Q: What does r2SCAN+rVV10 give for P-4m2 InGaP2(001) [zincblende (100)] on Cmcm AgCuS(010)?
A: The interfacial work of separation is 0.948 J m-2, the d_min (film–substrate) is 2.28 Å and the interfacial dipole energy is -0.238 eV.

Task: estimate the r2SCAN+rVV10 result for the interface between Y (0001) and VB (111).
Answer: interfacial work of separation 3.58 J m-2, work of adhesion (capped at twice the metal surface energy) 2.42 J m-2, equilibrium wetting angle θ_eq 0 ° and interfacial distance 2.06 Å

Task: estimate the r2SCAN+rVV10 result for Fm-3m VN(100) on Pm-3m PaIr3(100).
Answer: interfacial work of separation 3.51 J m-2, d_min (film–substrate) 2.07 Å and V_CPD -1.29 eV

Q: What does r2SCAN+rVV10 give for Ca₂Ta₂O₇ (110) [Fd-3m] deposited on VFeSb (110) [F-43m]?
A: The interfacial work of separation is 0.944 J m-2, the d_min (film–substrate) is 1.87 Å and the interfacial dipole energy is -0.766 eV.